Computed values

With optB88-vdW, we obtain for Cr2SiO4 (Fddd) a spin contribution to the Cr magnetic moment of 2.63 μB.